When Pt₃Nb [Pm-3m] is calculated with PET-OMAD-S (machine-learned potential), the polycrystalline longitudinal elastic wave velocity v_l is 4.371 km s⁻¹, the polycrystalline transverse sound velocity is 2.047 km s⁻¹ and the Debye temperature Θ_D from the average sound velocity is 275.6 K.